* Np2BrCl5 (Pm, no. 6): r2SCAN+U spin splitting between the valence band edges 1.38 eV, energy separation between the spin-up and spin-down conduction band minima 0.74 eV
* Hf2Si contact on AlGaN2(10-10): r2SCAN γ_int -0.03 J/m2
* Ti2AlN(0001) on a B4C(010) substrate: r2SCAN+rVV10 shortest distance across the interface 1.98 Å
* NbNi14Al (P4/mmm, no. 123): r2SCAN mean Bader basin volume V_Bader of Nb 11.9 Å^3, mean Bader basin volume V_Bader of Ni 11.4 Å^3, mean Bader basin volume V_Bader of Al 5.0 Å^3
* Sb2AsBi9 (P1): r2SCAN+rVV10 isotropic shear modulus μ (Hill approximation) 18.33 GPa, Hill Young's modulus EH 46.99 GPa, Voigt-Reuss-Hill Poisson ratio ν_VRH 0.282
* BaAu2SnSe4 (C2221, no. 20): r2SCAN+rVV10 and r2SCAN elastic tensor component C44 9.0 GPa, elastic tensor component C55 19.8 GPa, elastic tensor component C66 16.1 GPa
* Hf3Cu2Zn7 (R-3m, no. 166): r2SCAN incompressibility 129 GPa
* RbCeTeSe (R3m, no. 160): r2SCAN+rVV10 mean Bader charge on rubidium atoms 0.78 e, mean Bader charge on cerium atoms 1.77 e, mean Bader charge on tellurium atoms -1.23 e, mean Bader charge on selenium atoms -1.32 e
* BaPr2Ti3O10 (Cmcm, no. 63): r2SCAN minimum Ti–O interatomic distance 1.75 Å, minimum Pr–O interatomic distance 2.43 Å, minimum Ba–O interatomic distance 2.67 Å
* Y3Ir2Pd (Cmmm, no. 65), neutral palladium-on-yttrium antisite (Pd_Y) (8-fold site), 24-atom cell, chemical potentials of the pure elements: r2SCAN+SOC E_form 1.8 eV
* Li3FeV(P2O7)2 (P1, no. 1): r2SCAN+U effective hole mass parallel to a 25 m₀
* Y2AgAl3 (Fmmm, no. 69): r2SCAN EFG Vzz (Ag) 9.56 ×10²¹ V/m², η of the EFG at Ag 0.02
* SnGeO3 (P-31m): LDA theoretical bandgap energy 1.0 eV
* AgAlSiO4 (R3c, no. 161): PBE0 theoretical bandgap energy 5.0 eV
* Li3MnSiO4(CO3) (P21/m, no. 11): r2SCAN+U ΔE_hull 42 meV per atom, ρ_calc 2.91 g/cm^3
* rhombohedral trinickel diselenide (R32, no. 155), (10-10) surface, 8.6 Å thick film: HSE06 E_vac − EF 5.1 eV
* RbYIn2F6 (R3): HSE06 (remark: doubtful) average volume per atom 24 Å³/atom
* La2Pd5Si2 (P4/mmm, no. 123), neutral palladium-on-lanthanum antisite (Pd_La) (12-fold site), 36-atom host supercell: BEEF-vdW near-Fermi-level density of states (DOS, window half-width ≈ 0.4 eV) 0.532 states/eV per atom
* CaCd2Se2S (Cmc21, no. 36): ensemble Monte Carlo (on r2SCAN's valleys corrected by HSE06) (v_peak − vd(2E_peak))/v_peak for electrons 36 %, maximum of the electron velocity–field curve 1.41 10⁷ cm/s, field required for 90% of maximum electron velocity 60 kV/cm, longitudinal electron mobility (∥ E, Monte Carlo) 260 cm²/Vs, field Ep at the maximum of the electron velocity-field characteristic 78 kV/cm, average electron energy at 100 kV/cm 0.687 eV
* Y3Mg2TiS8 (R-3m, no. 166): r2SCAN Y phonon band center 148 cm-1, Mg phonon band center 237 cm-1, Ti phonon band center 187 cm-1, S phonon band center 233 cm-1
* C15H14N2O6 (P-1, no. 2): r2SCAN+rVV10 occupation n_2p per C atom 2.6, occupied C 2p band center relative to the valence band maximum -4.96 eV, occupation n_1s per H atom 0.6, occupied H 1s band center relative to the valence band maximum -5.67 eV, occupation n_2p per O atom 4.6, occupied O 2p band center relative to the valence band maximum -3.89 eV
* Ba2CuAl4Si3 (P-4m2, no. 115): r2SCAN occupation n_3p per Si atom 3.2, occupied Si 3p band center relative to the Fermi level -3.57 eV
* KBaPS4 (Pnma): r2SCAN and r2SCAN+rVV10 static εr 8
* HgGe2S4 (I4/m): r2SCAN+rVV10 EFG Vzz (Ge) -1.97 ×10²¹ V/m², η of the EFG at Ge 0.00, magnitude of CQ(Ge) 9.35 MHz, maximum germanium nuclear quadrupole resonance (NQR) frequency 1.56 MHz, EFG Vzz (S) -16.7 ×10²¹ V/m², η of the EFG at S 0.57
* Pb2SnSe2Te (P-3m1), +4.5% biaxial strain in the (10-10) plane: TM E_strain 24.57 meV per atom, mean in-plane stress σ∥ (positive = tensile) 2.865 GPa
* Ba2Mg6AgAl (R-3m, no. 166): r2SCAN elastic shear modulus 19.7 GPa, elastic modulus 49.0 GPa, Poisson's ratio ν 0.25, ρ_calc 3.10 g/cm^3, bulk modulus of elasticity 32.0 GPa, universal anisotropy factor AU 0.80
* Sr3GeO5 (P4/ncc, no. 130), negative charge carriers (e⁻): r2SCAN+SOC Seebeck coefficient at room temperature and a carrier concentration of 1e+18 cm⁻³ -378 μV/K, Seebeck coefficient at room temperature and a carrier concentration of 1e+19 cm⁻³ -190 μV/K, Seebeck coefficient at room temperature and a carrier concentration of 1e+20 cm⁻³ -58 μV/K
* Na4GaVO4 (R-3m, no. 166): r2SCAN+U magnetization M 0.0 Bohr magnetons per atom
* BaRhO2 (Cmcm): r2SCAN minimum Rh–O interatomic distance 2.02 Å, minimum Ba–O interatomic distance 2.73 Å
* L12 Ni3Ge, double counting: fixed, bands: r2scan, kelvin: 600: r2SCAN+DMFT at 600 K with a fixed double counting relative DMFT spectral weight of the magnetic ions at the poorer gap edge (taken as 0 for no gap or a gap set by a wide band) 0.00 %
* NaPr2OsO6 (P21/c, no. 14), for T = 600 K: r2SCAN frequency at 50% cumulative lattice thermal conductivity for 100 nm grains 57 cm-1, frequency at 90% cumulative lattice thermal conductivity for 100 nm grains 154 cm-1
* Ba4BiAsO (I4mm, no. 107): HSE06+SOC Seebeck coefficient S of the undoped material at 600 K -26 μV/K, Seebeck coefficient S of the undoped material at 900 K -36 μV/K